First-principles data

[GGA-PBEsol] ordered Sn0.25Si0.75O2 (space group Immm, no. 71): crystallographic density Dx = 5.122 g/cm³, avg. NN distance rNN = 1.804 angstrom, a-axis length = 5.661 angstrom, b lattice parameter = 6.058 angstrom, unit cell dimension c = 6.257 angstrom, mean Sn–neighbor distance (6 nearest neighbors) = 1.998 angstrom